formula & symmetry & case & method & remark & result \\
\hline
PtTeO & P4/mmm & - & HSE06 hybrid DFT & - & DOS within ~0.4 eV of E$_{F}$ 0.356 states/eV per atom \\
RaLa2Cr2TiO9 & Cmmm & - & r²SCAN+U & - & principal EFG component V$_{zz}$ at the Cr site 0.85 ×10²¹ V/m²; η$_{Q}$(Cr) 0.44; magnitude of the Cr quadrupole coupling constant 3.08 MHz; highest nuclear quadrupole resonance frequency of chromium 1.59 MHz; principal EFG component V$_{zz}$ at the Ti site -1.58 ×10²¹ V/m²; η$_{Q}$(Ti) 0.65 \\
amorphous Al0.6Si0.4O1.7 on GaN & - & - & r²SCAN with hybrid band edges & a learned potential made the glass; this method failed a lab check: barrier for electrons & electron injection barrier 3.379 eV \\
chalcopyrite CdSiAs2 & I-42d & (110) surface & r²SCAN+rVV10 & - & E$_{surf}$ 0.76 J m-2 \\